r2SCAN predicts that trigonal zirconium tungsten aluminum carbide ZrW3Al2C2 (P3m1) has a lowest zone-center optical phonon frequency (negative if imaginary) of 64.49 cm^-1.
PET-OMat-S (machine-learned potential) predicts that trigonal La2O2Se (P-3m1) (biaxially strained by -3% in the (0001) plane, cell otherwise fixed) has a lowest zone-center optical phonon frequency (negative if imaginary) of 104.9 cm^-1.
PBEsol predicts that tetragonal TiWRhCu intermetallic (P4mm) has a lowest zone-center optical phonon frequency (negative if imaginary) of 162.7 cm^-1.
r2SCAN predicts that cubic TaWTi2 intermetallic (F-43m) (remark: doubtful) has a lowest zone-center optical phonon frequency (negative if imaginary) of 139.8 cm^-1.
MEAM (force field) gives α-Ti (P63/mmc) (P = 3 GPa) a lowest zone-center optical phonon frequency (negative if imaginary) of 173.6 cm^-1.
PBE predicts that thortveitite-type Mg2As2O7 (C2/m) (biaxially strained by +3% in the (010) plane, cell otherwise fixed) has a lowest zone-center optical phonon frequency (negative if imaginary) of -93.63 cm^-1.
PBEsol predicts that tetragonal zirconium titanium tantalum nitride ZrTi2TaN4 (P4mm) has a lowest zone-center optical phonon frequency (negative if imaginary) of 125.9 cm^-1.
PBEsol predicts that trigonal lanthanum aluminum arsenide LaAl2As2 (P-3m1) has a lowest zone-center optical phonon frequency (negative if imaginary) of 101.9 cm^-1.
PET-OMAD-S (machine-learned potential) predicts that rhombohedral zirconium hafnium nitride ZrHf2N4 (R3m) has a lowest zone-center optical phonon frequency (negative if imaginary) of 71.22 cm^-1.
PBEsol gives rocksalt LiCl (-1.5% (110) biaxial strain) a lowest zone-center optical phonon frequency (negative if imaginary) of 212.3 cm^-1.
PBEsol predicts that tetragonal WCu2Pt intermetallic (P4/mmm) has a lowest zone-center optical phonon frequency (negative if imaginary) of 63.67 cm^-1.
PBEsol predicts that AlB2-type ScB2 (P6/mmm) (-1.6% (10-10) biaxial strain) has a lowest zone-center optical phonon frequency (negative if imaginary) of 444.3 cm^-1, a λ of 0.294 and an electron mean free path (EMFP) at 300 K of 15.05 nm.
PET-OMat-S (machine-learned potential) predicts that hexagonal potassium lead zinc arsenide K2PbZnAs2 (P-6m2) has a lowest zone-center optical phonon frequency (negative if imaginary) of -67.03 cm^-1.
PBEsol predicts that WMoO6 (P4cc) has a lowest zone-center optical phonon frequency (negative if imaginary) of -189.0 cm^-1.
PBE gives tetragonal SrC2 (uniaxial strain ε = +3% along [110]) a lowest zone-center optical phonon frequency (negative if imaginary) of 139.0 cm^-1.
PBE gives zincblende CdTe (-1% (111) biaxial strain) a lowest zone-center optical phonon frequency (negative if imaginary) of 133.3 cm^-1.